First-principles data

- monoclinic C2H3K2O5P (space group P2_1/c): r2SCAN+rVV10 electron effective mass 15.00 m₀
- Li2EuGeS4 (space group I-42m): PBEsol volume per atom 19.6 A^3/atom
- cubic CoFe15 (space group Pm-3m), Co 2p core level, reference: CoTe2, in space group 164: r2SCAN binding energy EB (EF = 0) 778.60 eV, XPS chemical shift 0.54 eV, initial-state component of the XPS chemical shift 0.61 eV, relaxation contribution to the binding energy shift -0.07 eV
- cubic GeAs4Se8 (space group F-43m): r2SCAN + spin-orbit coupling (remark: The undoped crystal's own electrons and holes change the coefficient by 10 μV/K or more up to 10¹⁸ per cm³ at 600 K and up to 10¹⁹ at 900 K, and the second set's often at heavier doping and lower temperature too. Those values, of which some even have their sign reversed, hang on the gap, and on giving electrons and holes the same relaxation time. r2SCAN usually makes a gap too narrow. HSE06 gives these bands a gap of 0.85 eV) intrinsic S at T = 300 K (DOS scattering model) -862 uV/K, intrinsic S at T = 600 K (DOS scattering model) -455 uV/K, intrinsic S at T = 900 K (DOS scattering model) -312 uV/K
- cubic CsTe2O6 (space group Fd-3m): r2SCAN stiffness matrix element C11 215 GPa, stiffness matrix element C12 72.6 GPa, stiffness matrix element C44 54.4 GPa
- CaHfO3 (space group Imma): r2SCAN electron DOS effective mass 0.75 m₀, effective density of states at the conduction band edge at 300 K 1.6e+19 per cm³, energy difference between the first and second conduction bands 0.43 eV, valence-band hole effective mass 1.3 m₀, DOS effective mass m*_DOS (holes) 1.3 m₀, valence-band effective DOS at 300 K 3.7e+19 per cm³
- bcc Fe: r2SCAN stiffness matrix element C11 222 GPa, stiffness matrix element C12 150 GPa, stiffness matrix element C44 101 GPa; vs measured: C11 237 GPa (bcc, 250 K), C12 146 GPa (single crystal, derived from measured Young's and shear moduli), C44 116 GPa (α, 298 K)
- monoclinic Hg3O2Cl2 (space group P2_1/c): r2SCAN + spin-orbit coupling (remark: The undoped crystal's own electrons and holes change the coefficient by 10 μV/K or more up to 10¹⁹ per cm³ at 600 K and up to 10²⁰ at 900 K, and the second set's often at heavier doping and lower temperature too. Those values, of which some even have their sign reversed, hang on the gap, and on giving electrons and holes the same relaxation time. r2SCAN usually makes a gap too narrow. HSE06 gives these bands a gap of 1.29 eV) Seebeck coeff. (intrinsic, 3rd most conductive direction, 300 K) -559 uV/K, Seebeck coeff. (intrinsic, 3rd most conductive direction, 600 K) -295 uV/K, Seebeck coeff. (intrinsic, 3rd most conductive direction, 900 K) -218 uV/K